With r2SCAN+rVV10, we obtain for Rb₂K₂ZnSb₂ (R3̄m, No. 166) an energy above hull (E_hull) of 25 meV/atom, a crystal binding energy relative to isolated atoms of 2.07 eV atom⁻¹, a density ρ of 2.98 g cm⁻³ and a formation energy per atom including spin-orbit coupling of -0.533 eV atom⁻¹.